Calculations on orthorhombic ScInN2 (space group Pmm2) (3/3 SL) with SevenNet-0 (machine-learned potential) yield a bulk modulus of 128 GPa.

With DFT (r2SCAN), we obtain for tetragonal MoPt2Cu (space group P4/mmm) a bulk modulus of 245 GPa.

Calculations on NbPt12Al3 (space group P4/mmm) with DFT (r2SCAN) yield a bulk modulus of 250 GPa.

With Stillinger-Weber (force field), we obtain for tetragonal Cd5SeTe4 (space group I-4m2) a bulk modulus of 45 GPa.